DFT results

Within WC, nickel metaborate (NiB2O4) (C2/c) (↑↑↓↓ spin order) is found to have a largest spin moment on one atom of 1.577 μB and an energy relative to the parallel start of -0.128 meV per Ni atom.
Within HISS, NaTl2CrCl6 (P-3m1) is found to have a largest spin moment on one atom of 2.895 μB.